- Ca3CrN3 in Cmcm, No. 63, temperature: 300 K: r2SCAN frequency below which heat is carried in 100 nm grains (50%) 116 cm-1, frequency below which heat is carried in 100 nm grains (90%) 238 cm-1